Computed values

intermetallic IrAl3 (No. 194) / r²SCAN / volume of the unit cell 122.3 Å³ / number of formula units Z 2 / volume per atom 15.29 Å³